Compound  Symmetry  Functional  Result
Na8Cu5O10  Cm, no. 8  LDA  electronic density of states near the Fermi level (within about 0.4 eV) 0.371 states/eV per atom; maximum spin magnetic moment on a single atom 0.000 μ_B
Ni4LiCu  P2/m, no. 10  r2SCAN+rVV10  electronic density of states near the Fermi level (within about 0.4 eV) 0.869 states/eV per atom; DOS spin polarization near EF -64.13 %; maximum spin magnetic moment on a single atom 0.673 μ_B; E_mix (ref. Ni2Cu and Ni2Li, both P-3m1) -23.01 meV/atom